First-principles data

[r2SCAN+rVV10] Cs2PdI2Br4 (I4/mmm): Cs-site Vzz = 3.42 ×10²¹ V/m², asymmetry parameter of the electric field gradient at Cs = 0.00, magnitude of the Cs quadrupole coupling constant = 0.283 MHz, highest nuclear quadrupole resonance frequency of cesium = 0.061 MHz, I-site Vzz = 120 ×10²¹ V/m², asymmetry parameter of the electric field gradient at I = 0.00
[DFT (r2SCAN)] Li1 O2 Ta1 (P6₃/mmc), interstitial N: ΔV_rel(N_i) = 16.9 Å3, change in total magnetic moment of the cell on adding one N atom = 0.00 Bohr magnetons
[hybrid DFT (HSE06)] Br5 Na2 Sb1 (C2) (remark: relaxed again to a volume 14% larger than its try's): ω_max(Γ) in HSE06 without LO-TO splitting = 188 1/cm, position of the strongest Raman peak between 150 and 450 cm⁻¹ (HSE06) = 188 1/cm
[DFT (PBEsol)] Mg2ZnCdPt2O8 (Imm2): E_f = -1.44 eV atom⁻¹
[BLYP] Ba2 Fe1 O6 Ta1 (P4/mmm), -1.6% biaxial strain in the (001) plane (remark: not the ground state): DOS within ~0.2 eV of EF = 0.215 states/eV per atom, spin polarization P close to the Fermi level = -61.55 %, highest spin moment of any atom = 3.539 Bohr magnetons, strain energy per atom = 6.309 meV atom⁻¹, average in-plane stress (σxx + σyy)/2 (tensile > 0) = -4.695 GPa
[r2SCAN+rVV10] SrSn3Sb4 (Pnma): mean Sr Bader volume = 20.1 Å3, mean Sn Bader volume = 29.8 Å3, mean Sb Bader volume = 36.8 Å3
[DFT (r2SCAN)] Au1 Pt1 Sr4 (P4/mmm): Sr-site Vzz = -0.40 ×10²¹ V/m², asymmetry parameter of the electric field gradient at Sr = 0.81, magnitude of the Sr quadrupole coupling constant = 2.92 MHz, highest nuclear quadrupole resonance frequency of strontium = 0.460 MHz
[r2SCAN+rVV10] CsHg2Br5 (P21/m) (remark: without LO-TO splitting): maximum zone-center phonon frequency (no LO-TO splitting) = 247 1/cm